Computed values

## Ag2Ga3La3Ni [P-62m]
PBEsol+DMFT results
γel: 16.443 mJ/(mol K²)